Calculated properties

crystal & space group & case & method & result \\
\hline
Dy2CdGe2 & P4/mbm & - & DFT-r2SCAN & ΔEf -0.82 eV atom⁻¹ \\
Co2RhAl3 & P4/mmm & - & DFT-r2SCAN & shear modulus G 126 GPa; Young's modulus (Y) 311 GPa; ν 0.23; mass density 6.95 g/cm³; modulus of hydrostatic compression 193 GPa; AU 0.14 \\
Zr4Fe3Ru & P4/mmm & - & DFT-r2SCAN & ΔEf -0.20 eV atom⁻¹ \\
thiospinel CuRh2S4 & - & - & optB88-vdW & ΔEf -0.52 eV atom⁻¹ \\
VCo & Pm-3m & - & DFT-r2SCAN & volume per atom 12.1 Å³ per atom \\
Ca2C3H3Br4 & P-3 & - & DFT-HSE06 & calculated direct gap Eg^dir 3.04 eV; calculated E_gap with SO coupling 3.03 eV \\
La5YO9 & P31m & Sr replacing La (7-fold site), on 1 of 10 sublattice sites & DFT-HSE06 & calculated largest gap near EF 5.027 eV; calculated gap between the highest occupied and lowest unoccupied levels 0.000 eV; net spin magnetisation per cell 1 Bohr magnetons; largest on-site spin moment 0.153 Bohr magnetons \\
Ag3CrO4F & P-43m & - & DFT-HSE06 & calculated Eg 2.47 eV \\